DFT (r2SCAN) gives hexagonal As1 Rh6 Sn3 Sr1 (P-6m2) a cell volume V (Z = 1) of 195.7 Å³.
SG4 predicts that monoclinic Mg1 Pb1 Se4 Sn2 (P2/m) has a unit cell volume (Z = 1) of 202.7 Å³ and a volume per atom of 25.34 Å³.
DFT (PBEsol) gives μ-Ta7Fe6 a cell volume V (hexagonal axes, 39 atoms) of 551.3 Å³.
DFT (r2SCAN) predicts that α-mercurous molybdate has a volume of the unit cell (28 atoms) of 460.3 Å³ and a volume per atom of 16.44 Å³.
r2SCAN+D4 predicts that orthorhombic bismuth chloride (Cmcm) has a volume of the conventional unit cell (16 atoms) of 406.2 Å³.
MACE-MPA-0 (machine-learned potential) gives Sr2MnTeO6 (I4/m) a cell volume of 272.6 Å³ and a number of atoms in the cell of 20.
DFT (r2SCAN) gives tetragonal lithium tetrachlorozincate (I-42m) a unit cell volume of 326.6 Å³ and a number of atoms in the cell of 14.
PET-OMat-S (machine-learned potential) gives orthorhombic Pb1 S1 Se1 Sn1 (Pmm2) a unit cell volume (4 atoms) of 110.9 Å³.
EAM (force field) predicts that Ta2NiPd11Al2 (I4/mmm) has a volume of the unit cell of 485.5 Å³, a number of formula units Z of 2 and a volume per atom of 15.17 Å³.
MS-B86bl predicts that orthorhombic Lu2 Ni1 Zn1 (Amm2) has a unit cell volume of 159.0 Å³ and a number of formula units Z of 2.
hybrid DFT (HSE06) predicts that triclinic Hg1 Se1 Te4 Zn4 (P1) has a unit cell volume (10 atoms) of 288.6 Å³ and a volume per atom of 28.86 Å³.
PBE+D3(BJ) gives AlB5As6 (Amm2) a unit cell volume (24 atoms) of 446.1 Å³.
PET-MAD-S 1.6 (machine-learned potential) predicts that tetragonal Ag4 Ca2 Ga3 Mg1 (P-4m2) has a volume of the conventional unit cell of 209.5 Å³ and a number of formula units Z of 1.
PET-OMat-S (machine-learned potential) predicts that PbHgSeTe (Pmm2) has a unit cell volume of 155.7 Å³ and a number of formula units Z of 1.
optPBE-vdW gives triclinic C1 Ge4 Si1 Sn4 (P1) a volume of the unit cell (Z = 1) of 250.7 Å³.
rev-vdW-DF2 predicts that monoclinic Al1 B2 O6 Sb1 (C2/c) has a volume of the unit cell (Z = 4) of 358.8 Å³ and a volume per atom of 8.970 Å³.
r2SCAN+rVV10 predicts that triclinic Br4 Ca1 (P-1) has a unit cell volume (10 atoms) of 305.6 Å³.
r2SCAN+rVV10 gives tetragonal Al1 Bi1 K2 Te4 (I-42m) a unit cell volume of 551.2 Å³, a number of formula units Z of 2 and a volume per atom of 34.45 Å³.
DFT (r2SCAN) gives YSc2Sb3 (I4/mmm) a cell volume V of 325.3 Å³ and a number of formula units Z of 2.
r2SCAN+rVV10 gives rhombohedral Sc2 Se1 Te2 (R-3m) a cell volume V (hexagonal axes, 15 atoms) of 411.8 Å³.
PET-OMat-S (machine-learned potential) predicts that rhombohedral Cu1 Ga2 Zn1 Zr4 (R-3m) has a unit-cell volume (hexagonal axes, Z = 3) of 444.2 Å³.
TPSS gives tetragonal Ba1 N1 O1 Y1 (P4/mmm) a cell volume (4 atoms) of 72.53 Å³.
AM05 gives orthorhombic Br1 Ca1 P1 Pb1 (Pmm2) a unit-cell volume of 154.3 Å³ and a number of atoms in the cell of 4.
DFT (LDA) predicts that rhombohedral Al1 As1 P1 Sb1 (R3m) has a volume of the unit cell (hexagonal axes) of 312.5 Å³, a number of atoms in the cell of 12 and a volume per atom of 26.04 Å³.
optPBE-vdW gives monoclinic Ag2 Ge1 S3 (Cc) a volume of the unit cell (24 atoms) of 555.6 Å³.
r2SCAN+rVV10 gives monoclinic Ba4 Ge1 O4 Se4 Si1 (Pm) a volume of the unit cell of 323.4 Å³ and a number of formula units Z of 1.
MACE-MPA-0 (machine-learned potential) predicts that tetragonal Al1 N4 Sc1 Y2 (I-4) has a conventional cell volume (16 atoms) of 245.0 Å³ and a volume per atom of 15.31 Å³.
MACE-MPA-0 (machine-learned potential) gives trigonal I1 O6 Sr1 Tl1 (P312) a conventional cell volume of 145.6 Å³ and a number of atoms in the cell of 9.
BEEF-vdW predicts that orthorhombic Ag2 Ba1 S4 Sn1 (I222) has a volume of the conventional unit cell (Z = 2) of 428.8 Å³.
r2SCAN+rVV10 gives trigonal Ba9 In3 O2 (P-3m1) a volume of the conventional unit cell of 509.0 Å³ and a number of atoms in the cell of 14.
DFT (r2SCAN) predicts that trigonal N1 Nb1 Ta1 (P31m) has a cell volume (Z = 3) of 120.6 Å³ and a volume per atom of 13.40 Å³.
MS0 predicts that trigonal Al2 P1 (P-3m1) has a unit cell volume of 100.0 Å³ and a number of atoms in the cell of 6.